First-principles data

Q: What does r²SCAN give for Y2Mo4Cu3C3 in C2/c, #15?
A: The Y 4d partial density of states at the Fermi level per eV per Y atom is 0.48, the Mo 4d partial density of states at the Fermi level per eV per Mo atom is 0.83, the Cu 3d partial density of states at the Fermi level per eV per Cu atom is 0.14 and the C 2p partial density of states at the Fermi level per eV per C atom is 0.11.

Task: estimate the r²SCAN result for NbNiB2 in Pnma.
Answer: Nb 4d partial density of states at the Fermi level per eV per Nb atom 0.34, Ni 3d partial density of states at the Fermi level per eV per Ni atom 0.40 and B 2p partial density of states at the Fermi level per eV per B atom 0.088

Task: estimate the r²SCAN result for Ag3In2Sn2 in C2/m.
Answer: Ag 4d partial density of states at the Fermi level per eV per Ag atom 0.054, In 5s partial density of states at the Fermi level per eV per In atom 0.12, In 5p partial density of states at the Fermi level per eV per In atom 0.31, Sn 5s partial density of states at the Fermi level per eV per Sn atom 0.097 and Sn 5p partial density of states at the Fermi level per eV per Sn atom 0.39

Q: What does r²SCAN give for CaGa2Al2 in P4/nmm, #129?
A: The Ca 3d partial density of states at the Fermi level per eV per Ca atom is 0.16, the Ga 4s partial density of states at the Fermi level per eV per Ga atom is 0.047, the Ga 4p partial density of states at the Fermi level per eV per Ga atom is 0.17 and the Al 3p partial density of states at the Fermi level per eV per Al atom is 0.12.

Q: What does r²SCAN+rVV10 give for K3NaU2S6 in C2/m, #12?
A: The U 6d partial density of states at the Fermi level per eV per U atom is 0.053, the U 5f partial density of states at the Fermi level per eV per U atom is 0.76 and the S 3p partial density of states at the Fermi level per eV per S atom is 0.032.

Task: estimate the r²SCAN result for MnPd2Ag in I4/mmm, #139.
Answer: Mn 3d partial density of states at the Fermi level per eV per Mn atom 0.22, Pd 4d partial density of states at the Fermi level per eV per Pd atom 0.16 and Ag 4d partial density of states at the Fermi level per eV per Ag atom 0.060

Q: What does r²SCAN give for ZrCo2SiB in I4mm, #107?
A: The Zr 4d partial density of states at the Fermi level per eV per Zr atom is 0.70, the Co 3d partial density of states at the Fermi level per eV per Co atom is 0.65, the Si 3p partial density of states at the Fermi level per eV per Si atom is 0.20 and the B 2p partial density of states at the Fermi level per eV per B atom is 0.10.

Task: estimate the r²SCAN result for WRhIr2 in Amm2.
Answer: W 5d partial density of states at the Fermi level per eV per W atom 0.50, Rh 4d partial density of states at the Fermi level per eV per Rh atom 0.69 and Ir 5d partial density of states at the Fermi level per eV per Ir atom 0.52